Computed values

Crystal & Symmetry & Theory & Remark & Result \\
\hline
orthorhombic CaSnO₃(100) covered by tetragonal CdZnTe₂(100) [zincblende (110)] & - & r2SCAN+rVV10 & - & work of separation (WoS) 0.60 J m-2; minimum distance across the interface d_min 1.87 Å; potential step due to the interface dipole -0.37 eV \\
KBa2Ta3O10 & P4/mmm & DFT (r2SCAN) & - & principal EFG component Vzz at the K site 0.88 ×10²¹ V/m²; asymmetry parameter of the electric field gradient at K 0.00; K NQCC (absolute value) 1.29 MHz; highest K NQR frequency 0.644 MHz; principal EFG component Vzz at the Ba site 3.27 ×10²¹ V/m²; asymmetry parameter of the electric field gradient at Ba 0.00 \\
tetragonal ZnGa₂S₄(100) covered by cubic YMg(100) & - & r2SCAN+rVV10 & this method failed a lab check: work of separation & work of separation (WoS) 3.16 J m-2 \\
IrRbPoO₆ & P312 & DFT (r2SCAN) & - & theoretical electronic band gap 0.45 eV \\